Simulation summary

AM05 predicts that a neutral vacancy on the tantalum sublattice (site 2 of 4) in Ta4NbCN4 in P3m1, trigonal (periodic cell with 40 atoms) has an electronic density of states near the Fermi level (within about 0.4 eV) of 0.349 states/eV per atom.
HISS gives a silver substitutional on zinc in Ni6Zn2C in Fm-3m, cubic (substituted fraction x = 1/8) (remark: doubtful) an electronic density of states near the Fermi level (within about 0.4 eV) of 0.171 states/eV per atom.
r²SCAN predicts that Nb2Ru in Fmmm, orthorhombic has an electronic density of states near the Fermi level (within about 0.4 eV) of 0.846 states/eV per atom and a highest Γ-point phonon frequency of the simulation cell of 257.5 cm^-1.
HSE predicts that a neutral vacancy on the carbon sublattice in TiMoCN in P3, trigonal (periodic cell with 36 atoms) has an electronic density of states near the Fermi level (within about 0.4 eV) of 0.278 states/eV per atom.